We ran r2SCAN on SrPdPtGa2 (P4/nmm, No. 129) and found that its volume is 20 Å³/atom.

We ran r2SCAN on Cu2ZrSe3 (C2/m, No. 12) and found that its calculated least direct gap is 0.69 eV.

When Sc3S2 (R-3c, No. 167) is calculated with r2SCAN, the reflectance (450 nm) is 37 %, the reflectance (550 nm) is 40 %, the reflectance (633 nm) is 46 % and the reflectance (650 nm) is 49 %.

When KUOS2 (P21/m) is calculated with r2SCAN+rVV10, the electron effective mass is 28.00 m_e.